{"formula": "In3PS3", "sg": "Pmn21", "xc": "r²SCAN", "ion-clamped dielectric constant (r²SCAN)": 6.32}
{"formula": "rock salt LaN", "sg": "Fm-3m", "xc": "r²SCAN", "ion-clamped dielectric constant (r²SCAN)": 12.75}
{"formula": "K2LiVO4", "sg": "C2/m", "xc": "r²SCAN", "ion-clamped dielectric constant (r²SCAN)": 2.78}
{"formula": "double perovskite Ba2MgWO6", "xc": "r²SCAN", "ion-clamped dielectric constant (r²SCAN)": 4.22}
{"formula": "LiZn14Pd4AlO20", "sg": "P-42m", "xc": "r²SCAN", "ion-clamped dielectric constant (r²SCAN)": 4.73}
{"formula": "In2(CN2)3", "sg": "R-3c", "xc": "r²SCAN", "ion-clamped dielectric constant (r²SCAN)": 3.82}
{"formula": "Li3Ag15IBr17", "sg": "P31m", "xc": "r²SCAN", "ion-clamped dielectric constant (r²SCAN)": 3.83}
{"formula": "Mg2SnSiN4", "sg": "I-42m", "xc": "r²SCAN", "ion-clamped dielectric constant (r²SCAN)": 4.94}